SrLaCuTe3 [Cmcm] / r²SCAN+SOC / energy separation of the spin-split valence bands: 0.00 meV / linear spin-splitting coefficient for holes: 0.00 eV Å / conduction-band spin splitting: 0.00 meV / conduction-band spin-splitting coefficient α: 0.00 eV Å